First-principles data

Magnéli phase Ti₇O₁₃ was studied in r2SCAN+U (remark: without LO-TO splitting), where its highest-frequency Γ mode without LO–TO splitting equals 809 cm-1.

Within DFT (r2SCAN), ZnBi₂ (P3̄m1) (sheared by +3.6% between the [11̄00] and [0001] axes) (remark: doubtful: the cells may differ in a second way, such as a distortion that only some of them made, so their differences needn't come from the stated change) is found to have an average DOS within approximately ±0.2 eV of the Fermi level of 0.364 states/eV per atom.

Ba₂Hg(BO₃)₂(010) surface (Pbcn) was studied in DFT (r2SCAN), where its surface ionization energy equals 5.14 eV.

Within DFT (r2SCAN), Ba₂Ru₃O₁₀ (C2/m) is found to have a VB1–VB2 splitting in the spin channel of the VBM of 0.31 eV.

Within r2SCAN+U, Na₃Mg₂NpO₆ (C2/m) is found to have a calculated band-gap energy of 1.82 eV.

Within r2SCAN+rVV10 shifted to the HSE06 gap, BiTeSe (C2/m) is found to have a calculated absorption edge offset above E_g of 0.09 eV, a direct optical absorption onset E_onset at 10 μm⁻¹ of 0.81 eV, a 589 nm absorption coefficient due to k-conserving transitions of 15 per μm and an ideal solar conversion efficiency of a 0.5 micron thick PV cell without phonon-assisted absorption of 21.0 %.

Within hybrid DFT (HSE06), Na₂ZnAsH (P2₁/m) is found to have a calculated direct band gap of 2.10 eV and a calculated E_gap with SO coupling of 1.97 eV.

Within vdW-DF3-opt2, tetragonal thallium indium ditelluride (I4/mcm) is found to have a longitudinal velocity of sound of 2.49 km/s, a transverse sound velocity of 1.43 km/s and a Debye temperature of 147 K. When it is measured, the Debye temperature is 148 K (TlSe type).

Li₄GeRuO₆ (C2) was studied in DFT (r2SCAN), where its magnetic moment on the ruthenium atom equals 1.16 Bohr magnetons.

Within DFT (r2SCAN), Ag₃Zr₃S₈ (R3̄m) is found to have an avg. Bader vol. (Ag) of 20.5 Å^3, an avg. Bader vol. (Zr) of 12.6 Å^3 and an avg. Bader vol. (S) of 26.7 Å^3.

Ba2CoZnO2S2 (P3m1) was studied in optB88-vdW, where its highest spin magnetic moment among all atomic sites equals 2.441 Bohr magnetons.

Sr₃(PO₄)₂ (strontium phosphate) (Cmce) was studied in r2SCAN + spin-orbit coupling, where its VB spin splitting equals 0.00 meV, its VB spin-splitting coefficient α equals 0.00 eV Å, its CB spin splitting equals 0.00 meV and its spin-splitting coefficient α_CB equals 0.00 eV Å.